First-principles data

CdYAuGa [F4̄3m, No. 216] by GGA-PBEsol => lowest optical phonon at the zone centre (negative if imaginary) 92.95 cm⁻¹